DFT results

| compound | symmetry | method | remark | result |
|---|---|---|---|---|
| Be4PbAs3 | P4/mmm | r²SCAN | - | total magnetic moment per formula unit 0.00 μB |
| NaPbSc | F-43m, No. 216 | r²SCAN | - | magnetic moment 0.00 μB per formula unit |
| AgCo₂Ir | R-3m, No. 166 | vdW-DF-cx | another spin order may be lower | total magnetic moment 3.19 μB per formula unit |
| AuNi₄Sc | F-43m, No. 216 | r²SCAN | - | total spin moment per formula unit 1.23 μB |
| FeLiP | P4/nmm, No. 129 | PBEsol | - | total spin moment 0.00 μB/formula unit |
| N₂Na₂O₅ | P1, No. 1 | PBEsol | - | net moment per formula unit 0.00 μB |
| CdSe₅Zn₄ | I-4, No. 82 | r2SCAN+rVV10 | - | magnetic moment 0.00 μB per formula unit |
| HTa₂ | P23, No. 195 | r²SCAN | - | magnetic moment per formula unit 0.00 μB |
| Cd₄Sn₂Sr | P4₂/mnm, No. 136 | r²SCAN | - | total spin moment 0.00 μB/formula unit |
| Li₂O₁₅U₃V₂ | I4₁/amd, No. 141 | r²SCAN | - | total magnetic moment 0.00 μB per formula unit |
| FeRu₄V₅ | P4/mmm, No. 123 | r²SCAN | - | total magnetic moment per formula unit 1.09 μB |
| AsHf₆Sc₃Te₂₃Ti₃ | P31m, No. 157 | revTPSS | - | magnetic moment 0.00 μB/formula unit |
| TlAlAs2S5 | P1 | r²SCAN | - | magnetic moment 0.00 μB per formula unit |
| CHfO₄ | P-62m, No. 189 | r2SCAN+rVV10 | - | magnetic moment 0.00 μB/formula unit |
| Be₁₁Cs₂Hf₁₂HgNiTe₁₂ | P1, No. 1 | r2SCAN+rVV10 | - | total spin moment 0.00 μB per formula unit |
| Hf2BrCl | R3m | PBE | - | magnetic moment per formula unit 0.00 μB |